compound, symmetry, functional, remark, result
MnAl5, "Pmma, #51", r²SCAN, "metallic, and in good metals electrons carry most of the heat", B/G 1.73; v_l 6.65 km s⁻¹; transverse acoustic velocity 3.80 km s⁻¹; mean sound velocity v_m 4.22 km s⁻¹; Debye characteristic temperature 506 K; κ_min 1.3 W/(m·K)
MnAl6Si2, "P-62m, #189", r²SCAN, -, a 6.798 Å; c lattice constant 3.399 Å; mass density 3.332 g/cc; mean NN distance 2.497 Å
Y2CuTiS5, "Cmc21, #36", r²SCAN, -, modulus of rigidity (G) 47.1 GPa; modulus of elasticity in tension 120 GPa; Poisson's ratio 0.28; mass density 4.43 g/cc; bulk modulus B 90.1 GPa; universal anisotropy index A^U 0.11
"InAlN (In fraction 0.1875)/AlN interface, strained to AlN (10−10)", -, HSE06 with spin–orbit coupling, -, E_c(AlN) - E_c(In0.1875Al0.8125N) 1.163 eV; computed band gap of In0.1875Al0.8125N 3.780 eV; computed band gap of AlN 5.635 eV